DFT results

According to DFT (r2SCAN), the 189Os Mössbauer spectrum of OsRuBa₂O₆ (space group R3̄m) has a mean IS (rel. to Ir-189 source) of 0.07 mm/s.